First-principles data

1. tetragonal Nb2PtAu in P4/mmm: r2SCAN stiffness coefficient c11 274 GPa, stiffness coefficient c12 192 GPa, stiffness coefficient c13 175 GPa, stiffness coefficient c33 342 GPa, stiffness coefficient c44 137 GPa, stiffness coefficient c66 113 GPa
2. hexagonal La2O3, O(i) defect: HSE06 (remark: the host may rearrange around O_i(+2); shallow levels aren't counted) q_max (most positive stable charge) 2 e
3. C22H16N2O8 in P-1: r2SCAN+rVV10 average atomic basin volume of carbon from Bader analysis 9.1 Å3, average atomic basin volume of hydrogen from Bader analysis 4.5 Å3, average atomic basin volume of oxygen from Bader analysis 16.7 Å3, average atomic basin volume of nitrogen from Bader analysis 12.9 Å3
4. La5As4Te in C2/m: r2SCAN+rVV10 bulk modulus B 70 GPa
5. cubic TiFe2Rh in F-43m: r2SCAN ratio of absorption cross-section to particle volume for a small sphere suspended in water at wavelengths of 400 to 700 nm 11 μm²/μm³, ratio of absorption cross-section to particle volume for a small sphere suspended in water at wavelengths of 700 to 1350 nm 3.6 μm²/μm³
6. orthorhombic GaSnON in Pca2_1: r2SCAN+rVV10 hole eff. mass (b direction) 0.30 m_0, a-axis hole effective mass 2.3 m_0, effective mass of holes in the c direction 2.9 m_0
7. orthorhombic Nb12PdIn3 in Pmmm: r2SCAN average atomic basin volume of niobium from Bader analysis 17.6 Å3, average atomic basin volume of palladium from Bader analysis 20.6 Å3, average atomic basin volume of indium from Bader analysis 20.6 Å3
8. FeNi6Zn2 in P-62m: r2SCAN plasma frequency 5.36 eV, rms electron group velocity at E_F 4.41 ×10⁵ m/s, ρ_0 × λ 9.05 ×10⁻¹⁶ Ω m², smallest intraband plasma frequency 4.61 eV, largest intraband plasma frequency 6.60 eV, ρλ product along the best axis 5.10 ×10⁻¹⁶ Ω m²
9. Mg2ZnCdSe4 in I-4: vdW-DF-C09 computed smallest direct gap 1.765 eV
10. tetragonal Y5RuAu4 in P4/mmm: r2SCAN stiffness coefficient c11 151 GPa, stiffness coefficient c12 70.9 GPa, stiffness coefficient c13 75.5 GPa, stiffness coefficient c33 146 GPa, stiffness coefficient c44 35.8 GPa, stiffness coefficient c66 34.1 GPa
11. C14H6Ag2N2NiO10 in P-1: r2SCAN+rVV10 main component V_zz of the EFG tensor at N 4.97 ×10²¹ V/m², nitrogen electric field gradient (EFG) asymmetry parameter 0.69, unsigned quadrupole coupling constant (QCC) of N 2.46 MHz, highest-frequency N NQR line 2.26 MHz
12. trigonal RbNaTeF6 in P312: r2SCAN shifted to the HSE06 gap refractive index perpendicular to the c axis at 589 nm 1.54, refractive index at 589 nm for light polarized along c 1.53
13. tetragonal Hf4CoSi in P4/mcc: r2SCAN main component V_zz of the EFG tensor at Hf 11.1 ×10²¹ V/m², hafnium electric field gradient (EFG) asymmetry parameter 0.42, unsigned quadrupole coupling constant (QCC) of Hf 907 MHz, highest-frequency Hf NQR line 191 MHz, main component V_zz of the EFG tensor at Co -3.04 ×10²¹ V/m², cobalt electric field gradient (EFG) asymmetry parameter 0.00
14. monoclinic Ca(SCN)2 in C2/c: r2SCAN shifted to the HSE06 gap refractive index n (λ → ∞) 1.99, electronic contribution to the dielectric constant 3.96, 589 nm refractive index 2.05, birefringence Δn at long wavelengths 0.512, birefringence value (Δn) at λ = 589 nm 0.571, Abbe number (ν_d) 23
15. rhombohedral Hf3Fe2Co7 in R-3m: r2SCAN V/N 13.3 Å3/atom
16. Sr3Ag2Ga7 in R-3m: r2SCAN Ag–Ga nearest-neighbor distance 2.71 Å, shortest Ga–Ga bond length 2.76 Å, Sr–Ag nearest-neighbor distance 3.30 Å, Sr–Ga nearest-neighbor distance 3.30 Å
17. orthorhombic Gd7LuO12 in I2_12_12_1: r2SCAN magnetic moment per atom 0.35 Bohr magnetons per atom
18. rhombohedral LiTiV2F15 in R3c, nonmagnetic calculation: r2SCAN+U+rVV10 computed band gap 2.85 eV
19. tetragonal KNa2O(OH) in I4mm, V(O) defect, site 2a: 0 0 0.36: HSE06 (remark: further charges may be stable) ε(2+/+) − E_v 1.68 eV, E_c − ε(2+/+) 2.16 eV, ε(+/0) − E_v 2.36 eV, E_c − ε(+/0) 1.49 eV
20. Ca2YPt4Ga3 in P-4m2: r2SCAN ratio of absorption cross-section to particle volume for a small sphere suspended in water at wavelengths of 400 to 700 nm 23 μm²/μm³, ratio of absorption cross-section to particle volume for a small sphere suspended in water at wavelengths of 700 to 1350 nm 6.0 μm²/μm³
21. Sc2STe2 in Cm, sheet, 2 layers: r2SCAN+rVV10 (remark: doubtful) surface IP 5.26 eV
22. ZrSi2(021) (Cmcm)/TlBiS2(0001) (R-3m) interface: r2SCAN+rVV10 minimum atom–atom distance between film and substrate 2.88 Å, potential step due to the interface dipole 0.88 eV
23. monoclinic AgZnInSe3 in Cm: r2SCAN and r2SCAN+rVV10 static dielectric constant ε_0 10.8
24. rhombohedral MgZrO3 in R3c, Ar(i) defect: the study of a defect (r2SCAN, against HSE06's band edges) energy of formation of the defect with the Fermi energy at the gap centre, in the growth limit that favours it 6.62 eV, energy to form the interstitial from its elemental reservoir at a mid-gap Fermi level 6.62 eV